crystal, space group, method, result
Cs2Li2HfS4, C2/m, DFT (r2SCAN), conventional cell volume (Z = 2) 436.1 Å³
Ga3BAs4, R3m, DFT-PBE, conventional cell volume (hexagonal axes) 510.5 Å³; number of formula units Z 3
Na2V3O7, P-3, r2SCAN+U, conventional cell volume (Z = 6) 974.9 Å³; volume per atom 13.54 Å³
Sr3CoO5, P-3, r2SCAN+U, conventional cell volume 280.3 Å³; number of formula units Z 2
La2CoVS6, P4/mmm, MACE-MPA-0 (machine-learned potential), conventional cell volume (10 atoms) 193.9 Å³; volume per atom 19.39 Å³
Ti2N2ClBr, Pmm2, PET-OMat-S+D3(BJ) (machine-learned potential), conventional cell volume (6 atoms) 103.4 Å³
BiTeI, C2/m, r2SCAN+D3(BJ), conventional cell volume (12 atoms) 450.5 Å³
TiMo, Cmmm, DFT (r2SCAN), conventional cell volume 321.4 Å³; number of formula units Z 10; volume per atom 16.07 Å³